| Compound | Symmetry | Functional | Result |
|---|---|---|---|
| Fe5RhPt2 | No. 156 | DFT (r2SCAN) | volume of the conventional unit cell 108.1 Å³; number of formula units Z 1; volume per atom 13.51 Å³ |
| Hf7Ta2HgGa2C6Bi2 | No. 166 | r2SCAN+rVV10 | volume of the conventional unit cell (hexagonal axes) 990.6 Å³; number of atoms in the cell 60 |
| CoCuSn2 | No. 164 | DFT (r2SCAN) | volume of the conventional unit cell (Z = 1) 70.29 Å³; volume per atom 17.57 Å³ |
| CsPbF3 | Amm2 | PET-MAD-S 1.6 (machine-learned potential) | volume of the conventional unit cell (Z = 4) 445.9 Å³ |
| BaLaF5 | No. 15 | hybrid DFT (HSE06) | volume of the conventional unit cell 468.7 Å³; number of atoms in the cell 28 |
| CaMgSn2O6 | No. 44 | DFT (r2SCAN) | volume of the conventional unit cell (20 atoms) 238.6 Å³; volume per atom 11.93 Å³ |
| TiTaNbC3 | No. 164 | r2SCAN+rVV10 | volume of the conventional unit cell 129.6 Å³; number of formula units Z 2; volume per atom 10.80 Å³ |
| SnGe2C4Si | Aem2 | PET-OMAD-S (machine-learned potential) | volume of the conventional unit cell (32 atoms) 396.4 Å³ |
| Ge2Ga2S5 | No. 164 | rev-vdW-DF2 | volume of the conventional unit cell (Z = 1) 173.7 Å³ |
| TlNbOBr4 | No. 5 | r2SCAN+rVV10 | volume of the conventional unit cell 379.0 Å³; number of formula units Z 2 |
| CoAl2 | No. 225 | DFT (r2SCAN) | volume of the conventional unit cell 176.9 Å³; number of formula units Z 4 |
| RhBi2 | No. 12 | DFT (PBEsol) | volume of the conventional unit cell (12 atoms) 293.4 Å³ |
| BaNiRuGe2 | I-4m2 | DFT (r2SCAN) | volume of the conventional unit cell (10 atoms) 208.0 Å³ |
| CdMg3S2Se2 | No. 35 | PET-OMat-S (machine-learned potential) | volume of the conventional unit cell 410.8 Å³; number of formula units Z 2; volume per atom 25.68 Å³ |
| TiNbO4 | No. 65 | vdW-DF-C09 | volume of the conventional unit cell 132.8 Å³; number of atoms in the cell 12 |
| SnPbZrTiO6 | No. 160 | LDA+U | volume of the conventional unit cell (hexagonal axes, 30 atoms) 392.7 Å³; volume per atom 13.09 Å³ |
| LiAlS2 | No. 10 | DFT (r2SCAN) | volume of the conventional unit cell (8 atoms) 151.8 Å³ |
| Ba2PtO3 | No. 71 | hybrid DFT (HSE06) | volume of the conventional unit cell 210.0 Å³; number of atoms in the cell 12 |
| Tl2SnS3 | No. 12 | optB88-vdW | volume of the conventional unit cell (Z = 4) 672.5 Å³ |
| UOS | No. 129 | DFT (r2SCAN) | volume of the conventional unit cell (Z = 2) 100.0 Å³; volume per atom 16.67 Å³ |
| BaMnAsF | No. 129 | r2SCAN+rVV10 | volume of the conventional unit cell (Z = 2) 171.7 Å³ |
| Th2IrCd | Fm-3m | DFT (r2SCAN) | volume of the conventional unit cell 401.0 Å³; number of atoms in the cell 16 |
| GdPo | P-6m2 | r2SCAN+rVV10 | volume of the conventional unit cell 64.32 Å³; number of atoms in the cell 2 |
| tetradymite-type Bi2Te2Se | - | HSE06+D3 | volume of the conventional unit cell (hexagonal axes, 15 atoms) 488.7 Å³ |
| Ta3C2 | No. 70 | DFT (r2SCAN) | volume of the conventional unit cell (80 atoms) 1026 Å³ |
| InBi | No. 225 | DFT (PBE) | volume of the conventional unit cell 255.2 Å³; number of atoms in the cell 8 |
| Sr4Ga2C | No. 141 | SevenNet-l3i5 (machine-learned potential) | volume of the conventional unit cell 856.3 Å³; number of atoms in the cell 28 |
| L12 TiPt3 | - | rSCAN | volume of the conventional unit cell (4 atoms) 60.43 Å³ |
| alpha-Pb3V2O8 | C2 | DFT (PBEsol) | volume of the conventional unit cell 386.6 Å³; number of atoms in the cell 26 |
| Y4SbPSe2 | No. 10 | r2SCAN+rVV10 | volume of the conventional unit cell (8 atoms) 199.6 Å³ |
| AgZn5Al | No. 15 | DFT (r2SCAN) | volume of the conventional unit cell (Z = 4) 440.2 Å³ |
| NaAsBr4 | C2/c | r2SCAN+rVV10 | volume of the conventional unit cell (Z = 4) 708.5 Å³ |